DFT results

At the r²SCAN+rVV10 level, NOF (P212121, No. 19) shows a heat of formation of -0.51 eV per atom.
At the r²SCAN+rVV10 level, BiSeBr (Pnma, No. 62) shows a heat of formation of -0.63 eV per atom.
According to PBE, LaNi12B6 (Cmc21, No. 36) has a heat of formation of -0.40 eV per atom.
At the r²SCAN+rVV10 level, wurtzite AlSb shows a heat of formation of -0.23 eV per atom. As measured, AlSb (F-43m) has a formation enthalpy of -50.4 kJ/mol (298 K).
At the PET-OMAD-S (machine-learned potential) level, Ca2Mg2SiGe5 (Pm) shows a heat of formation of -0.23 eV per atom.
According to r2SCAN, Zr5Ge2Te2 (Cmce, No. 64) has a heat of formation of -0.93 eV per atom.
At the r²SCAN+rVV10 level, HfSe3 (Cmcm, No. 63) shows a heat of formation of -1.17 eV per atom.
At the r2SCAN level, B2 ScCd shows a heat of formation of -0.33 eV per atom.